PET-MAD-S 1.6+D3(BJ) (machine-learned potential) run on A-lanthanum(III) oxide finished: volume of the unit cell (5 atoms) = 80.50 Å³, volume per atom = 16.10 Å³
r²SCAN run on CoCeSi3 (#107) finished: volume of the unit cell (Z = 2) = 160.3 Å³, volume per atom = 16.03 Å³
LDA run on half-Heusler lithium zinc phosphide finished: volume of the unit cell (Z = 4) = 175.3 Å³
PBEsol run on V (Im-3m) finished: volume of the unit cell (2 atoms) = 25.90 Å³, volume per atom = 12.95 Å³
PBEsol+U run on AlGa2AgLa (#119) finished: volume of the unit cell (10 atoms) = 198.8 Å³, volume per atom = 19.88 Å³
r²SCAN+rVV10 run on RbKSiS3 (C2/m) finished: volume of the unit cell = 663.6 Å³, number of formula units Z = 4
rev-vdW-DF2 run on LuSI (R-3m) finished: volume of the unit cell (hexagonal axes, 18 atoms) = 533.9 Å³
HSE06+D3 run on AuSe (gold monoselenide) (#12) finished: volume of the unit cell = 177.7 Å³, number of formula units Z = 4
r²SCAN run on In4HgAs4Se (#160) finished: volume of the unit cell (hexagonal axes, 30 atoms) = 862.4 Å³
r²SCAN+rVV10 run on PbBr2 (lead dibromide) (#12) finished: volume of the unit cell (18 atoms) = 580.9 Å³, volume per atom = 32.27 Å³
PET-MAD-S 1.6 (machine-learned potential) run on Zr4Hf2CN5 (#12) finished: volume of the unit cell (24 atoms) = 291.3 Å³
r²SCAN+rVV10 run on Cu2SrO2 (#141) finished: volume of the unit cell (Z = 4) = 287.0 Å³
PBE run on TlKO2 (#166) finished: volume of the unit cell (hexagonal axes) = 196.9 Å³, number of atoms in the cell = 12, volume per atom = 16.41 Å³
r²SCAN run on CsSbI4 (#63) finished: volume of the unit cell (Z = 4) = 1212 Å³
r²SCANh run on A-type yttrium(III) oxide finished: volume of the unit cell (5 atoms) = 67.30 Å³
r²SCAN run on PtRuNi6 (#123) finished: volume of the unit cell = 94.16 Å³, number of formula units Z = 1